DFT (r2SCAN) gives Mn2Be3Si (P63/mmc) a density of 4.79 g/cc, a cohesive energy of the solid of 4.02 eV/atom and a DOS at E_F of 0.35 per eV per atom. PET-OMAD-S (machine-learned potential) predicts that 2H-CuO2Y (P63/mmc) has a V/N of 15 Å^3/atom. DFT (r2SCAN) predicts that Mo2NbTa (Cmmm) has a lowest optical phonon frequency at Γ (imaginary shown as negative) of 91.28 cm⁻¹. DD-r²SCANH with spin-orbit coupling predicts that pyrochlore Cd2O7Sb2 has a calculated E_gap of 3.2 eV.